First-principles data

Calculations on FrK$_{2}$I$_{2}$Br [Cm] with DFT (PBEsol) yield an average electronic part of the relative permittivity of 2.914 and a long-wavelength index of refraction (isotropic average) of 1.707.
With r2SCAN meta-GGA, we obtain for Fe$_{5}$Co intermetallic [C2/m] a Co local moment of 1.90 Bohr magnetons.
With r²SCAN+rVV10, we obtain for potassium thallium chloride (KTl$_{4}$Cl$_{5}$) [Immm] a VB1–VB2 splitting of 0.21 eV.
Calculations on delta-AuSn [P63/mmc] with optB86b-vdW yield a density of states N(E) averaged over approximately E$_{F}$ ± 0.2 eV of 0.332 states/eV per atom and a mean Fermi speed of 11.39 10⁵ m/s.